{"compound": "SrPd₃", "space_group": "R-3m", "method": "DFT (r2SCAN)", "intraband plasma frequency [eV]": 2.75, "vF,rms [×10⁵ m/s]": 2.46, "resistivity–mean free path product (ρλ) [×10⁻¹⁶ Ω m²]": 19.9, "minimum plasma frequency [eV]": 2.11, "Drude plasma energy (maximum over directions) [eV]": 3.02, "ρ × λ (best axis) [×10⁻¹⁶ Ω m²]": 16.3}
{"compound": "MgRh₂Al", "space_group": "Fm-3m", "method": "DFT (r2SCAN)", "intraband plasma frequency [eV]": 6.30, "vF,rms [×10⁵ m/s]": 8.82, "resistivity–mean free path product (ρλ) [×10⁻¹⁶ Ω m²]": 11.1}
{"compound": "Hf₂Ni₉Te", "space_group": "P4/mmm", "method": "DFT (r2SCAN)", "intraband plasma frequency [eV]": 2.18, "vF,rms [×10⁵ m/s]": 2.61, "resistivity–mean free path product (ρλ) [×10⁻¹⁶ Ω m²]": 30.1, "minimum plasma frequency [eV]": 0.64, "Drude plasma energy (maximum over directions) [eV]": 2.63, "ρ × λ (best axis) [×10⁻¹⁶ Ω m²]": 20.9}
{"compound": "Nb₈Ir", "space_group": "I4/mmm", "method": "DFT (r2SCAN)", "intraband plasma frequency [eV]": 5.60, "vF,rms [×10⁵ m/s]": 5.03, "resistivity–mean free path product (ρλ) [×10⁻¹⁶ Ω m²]": 8.76, "minimum plasma frequency [eV]": 4.91, "Drude plasma energy (maximum over directions) [eV]": 6.77, "ρ × λ (best axis) [×10⁻¹⁶ Ω m²]": 6.24}
{"compound": "Sr3Ag7Al2", "space_group": "R-3m", "method": "DFT (r2SCAN)", "intraband plasma frequency [eV]": 3.47, "vF,rms [×10⁵ m/s]": 4.79, "resistivity–mean free path product (ρλ) [×10⁻¹⁶ Ω m²]": 22.2, "minimum plasma frequency [eV]": 3.39, "Drude plasma energy (maximum over directions) [eV]": 3.62, "ρ × λ (best axis) [×10⁻¹⁶ Ω m²]": 21.7}
{"compound": "TiPt3Cu2", "space_group": "Cmmm", "method": "DFT (r2SCAN)", "intraband plasma frequency [eV]": 4.52, "vF,rms [×10⁵ m/s]": 5.27, "resistivity–mean free path product (ρλ) [×10⁻¹⁶ Ω m²]": 13.9, "minimum plasma frequency [eV]": 4.02, "Drude plasma energy (maximum over directions) [eV]": 4.76, "ρ × λ (best axis) [×10⁻¹⁶ Ω m²]": 12.6}
{"compound": "Sr₃In₃Al", "space_group": "C2/m", "method": "DFT (r2SCAN)", "intraband plasma frequency [eV]": 2.54, "vF,rms [×10⁵ m/s]": 3.48, "resistivity–mean free path product (ρλ) [×10⁻¹⁶ Ω m²]": 29.4, "minimum plasma frequency [eV]": 1.50, "Drude plasma energy (maximum over directions) [eV]": 3.60, "ρ × λ (best axis) [×10⁻¹⁶ Ω m²]": 15.4}
{"compound": "BiSn₄S₇", "space_group": "Cm", "method": "r²SCAN+rVV10", "intraband plasma frequency [eV]": 1.26, "vF,rms [×10⁵ m/s]": 2.10, "resistivity–mean free path product (ρλ) [×10⁻¹⁶ Ω m²]": 69.6, "minimum plasma frequency [eV]": 0.77, "Drude plasma energy (maximum over directions) [eV]": 1.59, "ρ × λ (best axis) [×10⁻¹⁶ Ω m²]": 51.4}
{"compound": "SrPt4Si12", "space_group": "Im-3", "method": "DFT (r2SCAN)", "intraband plasma frequency [eV]": 3.87, "vF,rms [×10⁵ m/s]": 4.33, "resistivity–mean free path product (ρλ) [×10⁻¹⁶ Ω m²]": 15.4}
{"compound": "Sc₂NH₂", "space_group": "P-3m1", "method": "DFT (r2SCAN)", "intraband plasma frequency [eV]": 3.89, "vF,rms [×10⁵ m/s]": 4.33, "resistivity–mean free path product (ρλ) [×10⁻¹⁶ Ω m²]": 14.9, "minimum plasma frequency [eV]": 3.72, "Drude plasma energy (maximum over directions) [eV]": 4.21, "ρ × λ (best axis) [×10⁻¹⁶ Ω m²]": 12.0}
{"compound": "La₇Rh₃", "space_group": "P6₃mc", "method": "DFT (r2SCAN)", "intraband plasma frequency [eV]": 1.89, "vF,rms [×10⁵ m/s]": 1.99, "resistivity–mean free path product (ρλ) [×10⁻¹⁶ Ω m²]": 29.7, "minimum plasma frequency [eV]": 1.72, "Drude plasma energy (maximum over directions) [eV]": 2.19, "ρ × λ (best axis) [×10⁻¹⁶ Ω m²]": 22.2}
{"compound": "Ba₂PtSi", "space_group": "R3m", "method": "r²SCAN+rVV10", "intraband plasma frequency [eV]": 2.77, "vF,rms [×10⁵ m/s]": 3.68, "resistivity–mean free path product (ρλ) [×10⁻¹⁶ Ω m²]": 29.7, "minimum plasma frequency [eV]": 1.68, "Drude plasma energy (maximum over directions) [eV]": 3.18, "ρ × λ (best axis) [×10⁻¹⁶ Ω m²]": 23.5}
{"compound": "TmCo12B6", "space_group": "R-3m", "method": "DFT (r2SCAN)", "intraband plasma frequency [eV]": 2.81, "vF,rms [×10⁵ m/s]": 2.20, "resistivity–mean free path product (ρλ) [×10⁻¹⁶ Ω m²]": 16.4, "minimum plasma frequency [eV]": 2.52, "Drude plasma energy (maximum over directions) [eV]": 2.94, "ρ × λ (best axis) [×10⁻¹⁶ Ω m²]": 16.3}
{"compound": "ordered In₀.₇Ga₀.₃", "space_group": "P-1", "method": "DFT (r2SCAN)", "intraband plasma frequency [eV]": 6.16, "vF,rms [×10⁵ m/s]": 9.89, "resistivity–mean free path product (ρλ) [×10⁻¹⁶ Ω m²]": 13.8, "minimum plasma frequency [eV]": 5.17, "Drude plasma energy (maximum over directions) [eV]": 7.04, "ρ × λ (best axis) [×10⁻¹⁶ Ω m²]": 11.3}
{"compound": "Sc₃AgO", "space_group": "Pm-3m", "method": "DFT (r2SCAN)", "intraband plasma frequency [eV]": 1.80, "vF,rms [×10⁵ m/s]": 1.70, "resistivity–mean free path product (ρλ) [×10⁻¹⁶ Ω m²]": 29.9}
{"compound": "LaIn₆Sn", "space_group": "Cmmm", "method": "DFT (r2SCAN)", "intraband plasma frequency [eV]": 5.84, "vF,rms [×10⁵ m/s]": 8.34, "resistivity–mean free path product (ρλ) [×10⁻¹⁶ Ω m²]": 13.1, "minimum plasma frequency [eV]": 5.70, "Drude plasma energy (maximum over directions) [eV]": 5.95, "ρ × λ (best axis) [×10⁻¹⁶ Ω m²]": 12.2}